Simulation summary

| Formula | Symmetry | Functional | Result |
|---|---|---|---|
| Zr₄Se₅S₃ | P1, #1 | r2SCAN | conventional cell volume 269.9 Å³; number of atoms in the cell 12; volume per atom 22.49 Å³ |
| MgHgSi₂Sb₄ | I4̄, #82 | PBEsol | volume of the unit cell 478.9 Å³; number of formula units Z 2; volume per atom 29.93 Å³ |
| Ba₃Sr₅Mg | Imm2, #44 | PET-OMat-S (machine-learned potential) | unit cell volume (Z = 2) 949.6 Å³ |
| Sc₅CN₄ | I4/m, #87 | r2SCAN | cell volume (Z = 2) 232.8 Å³ |
| CsTh₂S₃ | P3̄m1, #164 | r2SCAN | unit cell volume 168.7 Å³; number of atoms in the cell 6; volume per atom 28.11 Å³ |
| Hg₇Cu | Fmmm, #69 | PET-OMat-S (machine-learned potential) | unit cell volume 791.4 Å³; number of atoms in the cell 32 |
| AuSbO4 | I-4 | LDA | unit-cell volume 173.2 Å³; number of atoms in the cell 12 |
| Ag₂InGe | Fm3̄m, #225 | PBEsol | volume of the conventional unit cell 303.2 Å³; number of atoms in the cell 16; volume per atom 18.95 Å³ |